- MoCs<sub>2</sub>Br<sub>6</sub> (space group P-3m1): SCAN total magnetic moment per atom 0.22 μ_B/atom
- CuCr4O12 (space group C2): r2SCAN+U stiffness coefficient c<sub>11</sub> 66.0 GPa, stiffness coefficient c<sub>12</sub> 17.0 GPa, stiffness coefficient c<sub>13</sub> 24.2 GPa, stiffness coefficient c<sub>22</sub> 44.9 GPa, stiffness coefficient c<sub>23</sub> 23.2 GPa, stiffness coefficient c<sub>33</sub> 87.9 GPa
- Ba<sub>6</sub>Si<sub>2</sub>O (space group P2<sub>1</sub>/c): DFT-r2SCAN principal EFG component V<sub>zz</sub> at the Si site 1.12 ×10²¹ V/m², electric field gradient asymmetry η at the silicon nucleus 0.68, principal EFG component V<sub>zz</sub> at the O site 1.17 ×10²¹ V/m², electric field gradient asymmetry η at the oxygen nucleus 0.34, magnitude of e²qQ/h at the O site 0.724 MHz, highest ν<sub>NQR</sub>(O) 0.213 MHz
- MgB<sub>12</sub>C<sub>2</sub> (space group Imma), N<sub>C</sub> defect: r2SCAN with HSE06 band edges photoluminescence linewidth at 300 K for recombination of a valence-band hole with the defect in charge state 0 0.43 eV